formula & symmetry & system & functional & remark & result \\
\hline
NpBr₃Cl & Pmma, No. 51 & - & r2SCAN+rVV10 shifted to the HSE06 gap & - & refractive index at long wavelengths 1.95; electronic permittivity 3.80; refractive index at 589 nm 2.02; birefringence at long wavelengths 0.189; birefringence at 589 nm 0.224; Abbe number 15 \\
PuBiCl₆ & R3̄, No. 148 & - & r2SCAN+rVV10 & - & energy above hull 59 meV/atom; cohesive energy 3.58 eV/atom; density 4.76 g/cm³; formation energy with spin-orbit coupling -1.744 eV/atom \\
In₂Ba₆O & Fm3̄m, No. 225 & - & r²SCAN & - & magnetic moment 0.05 μB per atom \\
Zn₂Ru₂SrB & P4/mmm, No. 123 & - & r²SCAN & - & states at the Fermi level per eV per atom of its element (Sr 4d) 0.31; states at the Fermi level per eV per atom of its element (Ru 4d) 1.39; states at the Fermi level per eV per atom of its element (Zn 3d) 0.022; states at the Fermi level per eV per atom of its element (B 2p) 0.14 \\
FeKO₂ & P2₁2₁2₁, No. 19 & - & r2SCAN+U & - & density 3.38 g/cm³; energy above competing phases -54 meV/atom \\
Nb2VIr & P42/mmc & - & r²SCAN & - & mean Bader basin volume (Nb) 14.3 Å³; mean Bader basin volume (V) 11.7 Å³; mean Bader basin volume (Ir) 23.6 Å³ \\
InO & I4/mmm, No. 139 & at T = 600 K & r²SCAN & - & frequency below which heat is carried (50%) 53 cm-1; frequency below which heat is carried (90%) 181 cm-1 \\
InGeTe3 & R-3 & holes & r2SCAN with spin–orbit coupling & The undoped crystal's own electrons and holes change the coefficient by 10 μV/K or more up to 10¹⁹ per cm³ at 900 K, and the second set's often at heavier doping and lower temperature too. Those values hang on the gap, and on giving electrons and holes the same relaxation time. r2SCAN usually makes a gap too narrow. HSE06 gives these bands a gap of 0.95 eV & highest power factor over relaxation time (with a coefficient of at least 100 microvolt per K, 300 K) 12 ×10¹⁰ W/(m K² s) \\
Zr₂AtCl₅ & Amm2, No. 38 & - & r2SCAN shifted to the HSE06 gap with spin–orbit coupling & - & calculated onset above band gap 0.06 eV; onset of direct absorption at 10 per μm 0.92 eV; efficiency of an ideal solar cell 0.5 μm thick by direct absorption 24.9 % \\
AgPtPd₆ & P4/mmm, No. 123 & - & r²SCAN & - & volume 15.2 Å³ per atom \\
half-Heusler MgCuSb & F-43m & - & r2SCAN with spin–orbit coupling & The undoped crystal's own electrons and holes change the coefficient by 10 μV/K or more up to 10²¹ per cm³ at 300 K, up to 10²¹ at 600 K and up to 10²¹ at 900 K, and the second set's often at heavier doping and lower temperature too. Those values hang on the overlap, and on giving electrons and holes the same relaxation time. r2SCAN can close a real gap. HSE06 gives these bands no gap & undoped conductivity over relaxation time (300 K) 90 ×10¹⁸ per Ω m s; undoped conductivity over relaxation time (600 K) 93 ×10¹⁸ per Ω m s; undoped conductivity over relaxation time (900 K) 97 ×10¹⁸ per Ω m s \\
SnNiMgO₄ & Imma, No. 74 & - & r2SCAN+DMFT at 600 K & - & magnetic ions' share of the states at the poorer edge of the gap by DMFT, taken as 0 if there is no gap or a wide band sets it 0.00 % \\